First-principles data

| Compound | Space group | System | Method | Result |
|---|---|---|---|---|
| Lu$_5$In$_3$ | P6$_3$/mcm | - | AM05 | ΔH$_f$ -0.4 eV per atom |
| 3C-SiC | F-43m | B on C's site next to O on C's site | HSE06 hybrid DFT | E$_b$ for p-type limit, E$_F$ = E$_v$ (> 0 is attractive) 0.23 eV; E$_b$ for E$_F$ = E$_v$ + E$_g$/2 (> 0 is attractive) 1.07 eV; E$_b$ for n-type limit, E$_F$ = E$_c$ (> 0 is attractive) 0.71 eV; E$_b$ for neutral pair from neutral constituents (> 0 is attractive) 2.27 eV |